Simulation summary

## tetragonal FeCuZn₆ (P4/mmm)
r²SCAN results
elastic stiffness constant C11: 153 GPa
elastic stiffness constant C12: 93.5 GPa
elastic stiffness constant C13: 101 GPa
elastic stiffness constant C33: 150 GPa
elastic stiffness constant C44: 65.8 GPa
elastic stiffness constant C66: 72.9 GPa

## orthorhombic HgGeN₂ (Pna2₁)
r²SCAN results
volume per atom: 14 A^3/atom